KNa$_2$P$_3$O$_9$ [P-1], antisite K on the Na sublattice, 2i site, fractional coordinates 0.29, 0.22, 0.49, growth regime where this defect forms most readily by r2SCAN with HSE06 band edges => E$_{form}$ at the VBM (q = 0) 0.32 eV
NdB3O6 [C2/c], Mg on Nd's site, in the growth that favours it most by r2SCAN with HSE06 band edges (remark: further charges may be stable) => E$_{form}$ at the VBM (q = 0) 2.93 eV, E$_{form}$ at the VBM (q = -1) 4.64 eV
Y$_2$(CN$_2$)$_3$ [C2/m], Li at an interstitial site, host decomposition products as atomic reservoirs by r2SCAN with HSE06 band edges => E$_{form}$ at the VBM (q = +1) -1.78 eV, E$_{form}$ at the VBM (q = 0) 1.57 eV
TbTaO4 [C2/c], Tb vacancy, in the growth that favours it most by r2SCAN with HSE06 band edges => E$_{form}$ at the VBM (q = +2) 3.83 eV, E$_{form}$ at the VBM (q = -1) 7.96 eV, E$_{form}$ at the VBM (q = -2) 9.11 eV, E$_{form}$ at the VBM (q = -3) 10.49 eV
CaGeO3 [I41/a], interstitial H, in the growth that favours it most by r2SCAN with HSE06 band edges => E$_{form}$ at the VBM (q = +1) -2.40 eV, E$_{form}$ at the VBM (q = -1) 6.07 eV
tellurobismuthite (Bi$_2$Te$_3$), Bi-site Tm, optimal growth conditions for forming the defect by r2SCAN+rVV10 with HSE06 band edges => E$_{form}$ at the VBM (q = +2) 0.99 eV, E$_{form}$ at the VBM (q = 0) 0.06 eV
cubic La$_2$O$_3$ [Ia-3], La-site Hf, 8a (0, 0, 0), allowed μ$_i$ giving the lowest defect ΔH$_f$ by r2SCAN with HSE06 band edges (remark: further charges may be stable) => E$_{form}$ at the VBM (q = +1) -3.52 eV, E$_{form}$ at the VBM (q = -1) 6.55 eV
Cs$_3$Al$_2$Sb$_3$ [P2$_1$/m], Al-site Cr, optimal growth conditions for forming the defect by r2SCAN+rVV10 with HSE06 band edges (remark: further charges may be stable) => E$_{form}$ at the VBM (q = +1) 0.21 eV, E$_{form}$ at the VBM (q = 0) 0.64 eV, E$_{form}$ at the VBM (q = -1) 1.37 eV, E$_{form}$ at the VBM (q = -2) 2.64 eV